DFT results

compound  symmetry  functional  CIE L*  CIELAB red-green coordinate a*  yellowness (b*)  C* (CIELAB color)
Mg4Rh3Ag  I4/mmm  r2SCAN  82  1  7  7
TiFePdGa  F-43m  r2SCAN  77  -2  -2  3
C40 NbGe2  -  r2SCAN  81  1  1  1
Sr2PtAg3  Cm  r2SCAN  79  -1  9  9
NiZn6  Cmcm  r2SCAN  83  1  -2  2
CrAl7  Fm-3m  r2SCAN  90  -2  4  4
Gd2Pd6Si  R-3m  r2SCAN  79  -3  3  4
YPd4In2Al  R-3m  r2SCAN  75  15  8  17
Ca2Zn2Sn  Cmmm  r2SCAN  80  6  17  18
YHg  Pm-3m  r2SCAN  76  1  -3  4
CaY5S6  C2/m  r2SCAN  88  -7  53  53
Y2Zr2N3  C2/m  r2SCAN  69  -2  2  3
CaPt2Au10  Fmmm  r2SCAN  81  0.00  6  6
Cu7Au3Al4  C2/m  r2SCAN  77  6  -1  6
Co4PdS8  C2/m  r2SCAN  73  0.00  -2  2
Au6Zn  P4/mmm  r2SCAN  87  1  17  17